DFT results

Q: What does WC give for the Nb-Cu compound Nb2Cu [P6_3/mmc]?
A: The electronic density of states near the Fermi level (within about 0.2 eV) is 0.919 states/eV per atom.

Q: What does TASK give for Mg2Y2MnS6 (magnesium yttrium manganese sulfide) [C2/m] (at the lattice parameters of Mg2Sc2MnS6)?
A: The maximum local spin moment is 4.517 μ_B.

Task: estimate the r2SCAN+rVV10 result for Sc3Sb2Te [Immm].
Answer: shear modulus 44.0 GPa, E 109 GPa, Poisson's coefficient ν 0.24, theoretical density 5.57 g/cm³, modulus of hydrostatic compression 71.4 GPa and universal elastic anisotropy index 0.92

Q: What does HSE06 + SOC give for B2 RhAl [Pm-3m]?
A: The Seebeck coefficient at zero doping and T = 300 K is -3 uV/K, the Seebeck coefficient at zero doping and T = 600 K is -6 uV/K and the Seebeck coefficient at zero doping and T = 900 K is -9 uV/K.